Zr2CoRh [Cmmm, orthorhombic]
functional: BEEF-vdW
unit cell volume (Z = 4): 273.6 Å³
volume per atom: 17.10 Å³

K2Hf2O5 [C2/m, monoclinic]
functional: PBEsol
unit cell volume (Z = 2): 324.4 Å³

In4P2AsSb [Cm, monoclinic]
functional: PBE
unit cell volume (16 atoms): 473.3 Å³

tetragonal perovskite BTO
functional: r²SCAN
unit cell volume: 64.90 Å³
number of formula units Z: 1